1. BiAsSe3 [R3m]: r²SCAN+rVV10 electron band mass 0.24 m₀
2. Na2CuPdBr6 [P21/c]: r²SCAN+U+rVV10 cell volume per atom 24.1 Å^3/atom
3. La4Y11S22 [C2/m]: DFT (r2SCAN) La 5d projected DOS at the Fermi level (states/eV per La atom) 0.26, La 4f projected DOS at the Fermi level (states/eV per La atom) 0.035, Y 4d projected DOS at the Fermi level (states/eV per Y atom) 0.10, S 3p projected DOS at the Fermi level (states/eV per S atom) 0.011
4. Nb2O5 (diniobium pentoxide) [P21/m]: hybrid DFT (HSE06) theoretical VBM–CBM gap 4.09 eV [expt.: Nb2O5 (phase not stated): band gap = 3.4 eV (n-type)]
5. orthorhombic silicon(IV) sulfide [Ibam], aluminum atom occupying a silicon lattice site: r²SCAN+rVV10 with HSE06 band edges zero-phonon transition energy for electron capture by the q = 0 defect 2.84 eV, relaxation energy for electron capture in charge state 0 0.10 eV, free-to-bound emission peak (radiative electron capture, initial q = 0) 2.74 eV, PL band width W(300 K) for electron capture by the 0 state 0.17 eV
6. Ti2Pd4In3 [C2/m]: DFT (r2SCAN) In 5p electron count per atom (filled states) 2.3, centroid of the occupied In 5p PDOS (E_F = 0) -3.34 eV
7. CaAg2Ga [R-3m]: DFT (r2SCAN) E_form -0.25 eV/atom
8. Mn4ZnSiC2 [P-6m2]: DFT (r2SCAN) B_0 169 GPa
9. Ti6CrMn5 [Cmmm]: DFT (PBEsol) B_0 171 GPa
10. Zr4TaC4 [I4/m]: DFT (r2SCAN) atomisation energy per atom 7.66 eV/atom, crystal density 7.81 g/cm^3, formation energy with SOC -0.864 eV/atom, cohesive energy E_c including the spin-orbit interaction 7.57 eV/atom
11. K5(AsO4)F2 [Amm2]: r²SCAN shifted to the HSE06 gap direct absorption onset at α = 1 μm⁻¹ 6.07 eV, theoretical absorption edge offset above E_g 0.69 eV, direct absorption onset at α = 10 μm⁻¹ 6.72 eV, direct optical absorption coefficient α at λ = 589 nm 0.00 per μm, η_max of an ideal 0.5 μm thick solar cell (direct transitions only) 0.0 %
12. Cd3BeS4 [Pmn21]: r²SCAN+rVV10 E_form -0.89 eV/atom
13. Ti8Nb2Rh [C2/m]: DFT (r2SCAN) stiffness coefficient c46 -2.4 GPa
14. Cu3Se2S [Cc]: DFT (r2SCAN) Cu 3d projected DOS at the Fermi level (states/eV per Cu atom) 0.58, Se 4p projected DOS at the Fermi level (states/eV per Se atom) 1.06, S 3p projected DOS at the Fermi level (states/eV per S atom) 0.81
15. Sr2SnF8 [C2/m]: DFT (r2SCAN) band gap pressure coefficient 35.6 meV/GPa, theoretical band-gap deformation potential dE_g/d ln V -2.14 eV, theoretical dE_g^dir/d ln V -2.14 eV, bulk modulus 59.9 GPa
16. BaCa(CO3)2 (barium calcium carbonate) [P21/m]: hybrid DFT (HSE06) theoretical smallest direct band-gap energy E_g,dir 6.76 eV, theoretical band gap in the presence of spin-orbit coupling 6.72 eV
17. melt-quenched amorphous CaO–B2O3–SiO2 (46.6 mol% CaO, 22.7 mol% B2O3, 30.7 mol% SiO2): r²SCAN+rVV10 (remark: a learned potential made the glass) constant-volume specific heat (harmonic approximation, 100 K) 0.314 J g⁻¹ K⁻¹, constant-volume specific heat (harmonic approximation, 150 K) 0.471 J g⁻¹ K⁻¹, constant-volume specific heat (harmonic approximation, 200 K) 0.594 J g⁻¹ K⁻¹, constant-volume specific heat (harmonic approximation, 250 K) 0.693 J g⁻¹ K⁻¹, constant-volume specific heat (harmonic approximation, 300 K) 0.774 J g⁻¹ K⁻¹, constant-volume specific heat (harmonic approximation, 400 K) 0.897 J g⁻¹ K⁻¹
18. C14H10FN3O [P-1]: hybrid DFT (HSE06) theoretical smallest direct band-gap energy E_g,dir 2.50 eV, theoretical band gap in the presence of spin-orbit coupling 2.48 eV
19. DyFeGe2O7 [C2/m]: r²SCAN+U electron effective mass for density of states calculations 28 m₀, conduction band effective density of states N_c at 300 K 3.7e+21 per cm³, separation between the lowest conduction band and the next one of the same spin 0.00 eV, effective hole mass 12 m₀, hole density-of-states effective mass 9.7 m₀, effective density of states at the valence band edge at 300 K 7.6e+20 per cm³
20. Ta4Cr3 [P6/mmm], +2.4% uniaxial strain along [0001]: DFT (PBEsol) (remark: without LO-TO splitting) highest Γ-point phonon frequency 308 cm^-1
21. Ba2NiCuAs2 [P-6m2]: rMS-RPBEl electronic DOS in a window of about ±0.2 eV centered on the Fermi energy 0.488 states/eV per atom
22. Pd5SnSe2 [I4/mmm]: r²SCAN+rVV10 cell volume per atom 18.0 Å^3/atom
23. La2Mg4RhCu [Amm2]: DFT (r2SCAN) Drude plasma frequency 3.00 eV, Fermi velocity v_F (rms) 3.99 ×10⁵ m/s, resistivity–mean free path product (ρλ) 23.3 ×10⁻¹⁶ Ω m², smallest principal plasma frequency 2.08 eV, ω_p,max 3.93 eV, figure of merit ρλ along the optimal transport axis 14.3 ×10⁻¹⁶ Ω m²
24. NbRh2Cu [P4/mmm]: DFT (r2SCAN) rigidity modulus 105 GPa, E 275 GPa, Poisson's coefficient ν 0.31, crystal density 10.7 g/cm^3, bulk modulus 239 GPa, universal anisotropy index A^U 0.43